DFT results

Within DFT-r2SCAN, Pb3HgTi4O12 [I4mm] is found to have a magnetic moment of 0.00 μB/formula unit. Within DFT-r2SCAN, rhombohedral K2BiCu3F12 [R-3m] is found to have a net moment per formula unit of 4.00 μB. Within DFT-HSE06, tetragonal SrCa2Ti2O7 [I4/mmm] is found to have a magnetic moment of 0.00 μB per formula unit. trigonal HfZrVSe6 [P312] was studied in rev-vdW-DF2 (remark: another spin order may be lower), where its total magnetic moment equals 1.20 μB/formula unit. tetragonal U2RhC2 [I4/mmm] was studied in DFT-r2SCAN, where its magnetic moment equals 2.71 μB per formula unit. tetragonal KAlTe2 [I4/mcm] was studied in DFT-r2SCAN, where its net moment equals 0.00 μB/formula unit. Within r²SCAN+U, triclinic Cu5O4 [P-1] is found to have a total magnetic moment of 0.00 μB per formula unit. tetragonal Ti2ZrCoRh2 [I4mm] was studied in DFT-PBEsol, where its magnetic moment per formula unit equals 0.09 μB. orthorhombic Y4Pt3Zn [Pmm2] was studied in DFT-r2SCAN, where its magnetic moment equals 0.00 μB per formula unit. cubic MnAg [Pm-3m] was studied in DFT (LDA) (remark: not the ground state), where its magnetic moment equals 3.85 μB/formula unit. tetragonal V2Fe3Al [P4/mmm] was studied in DFT (LDA) (remark: other calculations of this phase find no net moment), where its total spin moment per formula unit equals 0.62 μB. tetragonal Ir12Co2Ru [I4/m] was studied in BEEF-vdW (remark: another spin order may be lower), where its net moment per formula unit equals 3.37 μB.